DFT results

DFT-HSE06 predicts that Hf2ZrS6 (Cm) (remark: doubtful: it includes the strain energy of another functional's geometry) has a ZrS2–HfS2 mixing energy (C2/m endmembers as reference) of 0.991 meV/atom.